Computed values

Calculations on MgYCaLi (space group F-43m) with GGA-PBE yield a unit-cell volume of 459.8 Å³, a number of atoms in the cell of 16 and a volume per atom of 28.74 Å³. With PBEsol+D3, we obtain for Bi2Cd (space group P-3m1) a unit-cell volume (3 atoms) of 87.01 Å³. With r²SCAN, we obtain for Pd2Mg9Ca3 (space group Immm) a unit-cell volume of 677.0 Å³ and a number of atoms in the cell of 28. Calculations on AuV4AsN2 (space group P-6m2) with PET-MAD-S 1.6 (machine-learned potential) yield a unit-cell volume (Z = 1) of 95.69 Å³ and a volume per atom of 11.96 Å³. With r2SCAN+rVV10, we obtain for chalcopyrite SnBeAs2 a unit-cell volume (Z = 4) of 352.0 Å³. With GGA-PBEsol, we obtain for AgCuBr2 (space group P4/mmm) a unit-cell volume of 83.18 Å³, a number of atoms in the cell of 4 and a volume per atom of 20.79 Å³. Calculations on MoAg (space group P21/m) with GGA-PBEsol yield a unit-cell volume of 63.96 Å³ and a number of atoms in the cell of 4. Calculations on BaFe2IrO8 (space group C2/m) with r2SCAN+U yield a unit-cell volume (24 atoms) of 312.0 Å³. With GGA-PBEsol, we obtain for Sr2MgSb2 (space group Cmc21) a unit-cell volume (Z = 4) of 662.7 Å³. Calculations on Sn2NiTa6 (space group P-62m) with r²SCAN yield a unit-cell volume of 162.4 Å³ and a number of atoms in the cell of 9. With optPBE-vdW, we obtain for Ga2V6C (space group I4/mmm) a unit-cell volume of 234.3 Å³ and a number of formula units Z of 2. Calculations on SrMoF6 (space group I4/m) with MACE-MPA-0 (machine-learned potential) (remark: doubtful) yield a unit-cell volume of 353.0 Å³ and a number of atoms in the cell of 16. Calculations on AlCd2NS2 (space group Cmc21) with GGA-PBEsol yield a unit-cell volume (Z = 4) of 453.7 Å³ and a volume per atom of 18.90 Å³. With r²SCAN, we obtain for Ca2Na4GeSe2 (space group P-3m1) a unit-cell volume (Z = 1) of 250.1 Å³ and a volume per atom of 27.79 Å³. With r²SCAN, we obtain for HfTi3Al3 (space group P63/m) a unit-cell volume of 237.4 Å³ and a number of formula units Z of 2. With r²SCAN, we obtain for Cu3SbS4 (space group P-43m) a unit-cell volume of 155.0 Å³ and a number of atoms in the cell of 8.